First-principles data

formula, symmetry, method, result
Ag3InTiSe4, "P-43m, #215", LDA, cell volume V (Z = 1) 235.1 Å³
Ba3Nb2S9, P21/c, r2SCAN+rVV10, cell volume V (56 atoms) 1416 Å³
ZnSiP2, P3m1, PBE, cell volume V 78.25 Å³; number of atoms in the cell 4; volume per atom 19.56 Å³
Mg3Pd4Si, "I4/mmm, #139", r2SCAN+rVV10, cell volume V 238.4 Å³; number of atoms in the cell 16; volume per atom 14.90 Å³
MnNi6As, "P4/mmm, #123", r2SCAN, cell volume V 89.76 Å³; number of formula units Z 1
MoO3, "Pc, #7", r2SCAN+rVV10, cell volume V 201.1 Å³; number of formula units Z 4
Pb2Fe2O5, "P4mm, #99", r2SCAN+U, cell volume V (Z = 1) 128.5 Å³
BaGe2Te4, "I4/m, #87", r2SCAN+rVV10, cell volume V (Z = 2) 483.6 Å³; volume per atom 34.54 Å³
double perovskite Cs2NaTbCl6, -, r2SCAN+rVV10, cell volume V 1210 Å³; number of atoms in the cell 40
ω-Nb, "P6/mmm, #191", r2SCAN, cell volume V (3 atoms) 55.09 Å³; volume per atom 18.36 Å³
RbKAg2Te2, "P-3m1, #164", MACE-MPA-0 (machine-learned potential), cell volume V (6 atoms) 208.7 Å³
Sr4Zn2O, P4/nmm, r2SCAN, cell volume V 394.1 Å³; number of formula units Z 2; volume per atom 28.15 Å³
layered LiCoO2, R-3m, vdW-DF-cx, "cell volume V (hexagonal axes, 12 atoms) 96.70 Å³"
Ba2(NO3)(OH)3, P-62m, r2SCAN, cell volume V (Z = 1) 158.9 Å³
K2Na2OCl2, I4/mmm, SevenNet-l3i5 (machine-learned potential), cell volume V (14 atoms) 392.0 Å³
PtTeI2, "P21/m, #11", r2SCAN+rVV10, cell volume V (8 atoms) 243.8 Å³
Y2Ir2Sn, "P4/mbm, #127", r2SCAN, cell volume V (10 atoms) 214.2 Å³
KSmGeSe4, "P21, #4", PBE, cell volume V 426.9 Å³; number of atoms in the cell 14
zinc-blende BeTe, -, r2SCAN+D3(BJ), cell volume V 177.6 Å³; number of formula units Z 4
TiAu4, "I4/m, #87", PBEsol, cell volume V 165.2 Å³; number of atoms in the cell 10
B2 MgY, Pm-3m, r2SCAN, cell volume V (Z = 1) 55.38 Å³
SnB, "R3m, #160", r2SCAN, "cell volume V (hexagonal axes, 12 atoms) 203.0 Å³"
Mg3Cd, "Fm-3m, #225", r2SCAN, cell volume V 343.6 Å³; number of formula units Z 4
TlInSb2, "P4/mmm, #123", MACE-MPA-0 (machine-learned potential), cell volume V (Z = 1) 120.7 Å³